Within r2SCAN, tetragonal yttrium zirconium nitride YZr2N3 (space group I4/mmm) is found to have a unit cell volume (12 atoms) of 153.6 Å³ and a volume per atom of 12.80 Å³. Ba2ZnTeO6 (space group Fm-3m) was studied in r2SCAN+rVV10, where its unit cell volume (Z = 4) equals 534.4 Å³. orthorhombic barium lanthanum nickel oxide BaLaNiO4 (space group Cmcm) was studied in PBEsol, where its volume of the unit cell (28 atoms) equals 376.2 Å³. Within r2SCAN, monoclinic bismuth indium gallium oxide Bi4In8Ga4O21 (space group Cm) is found to have a unit cell volume (74 atoms) of 1038 Å³. orthorhombic manganese indium tin selenide MnInSn2Se5 (space group Cmc2_1) was studied in r2SCAN+rVV10, where its cell volume V equals 951.8 Å³ and its number of atoms in the cell equals 36. Hf3TiBi2As2 (space group P3m1) was studied in PET-OMAD-S (machine-learned potential), where its cell volume equals 170.0 Å³ and its number of formula units Z equals 1. triclinic C15H11NO4 (space group P-1) was studied in r2SCAN+rVV10, where its conventional cell volume (62 atoms) equals 571.6 Å³. KO3Br (space group R3m) was studied in PBE, where its unit cell volume (hexagonal axes, Z = 3) equals 278.5 Å³. cubic Ag-Cu compound AgCu7 (space group Fm-3m) was studied in r2SCAN, where its volume of the conventional unit cell (Z = 4) equals 392.8 Å³. Within r2SCAN, NbRh (space group Pmma) is found to have a volume of the unit cell of 62.91 Å³ and a number of atoms in the cell of 4. Within PBEsol, trigonal hafnium zirconium selenide HfZr2Se6 (space group P-3m1) is found to have a cell volume (9 atoms) of 203.5 Å³ and a volume per atom of 22.61 Å³. ScTa2Al4 (space group I4/mmm) was studied in rev-vdW-DF2, where its unit cell volume (14 atoms) equals 248.6 Å³.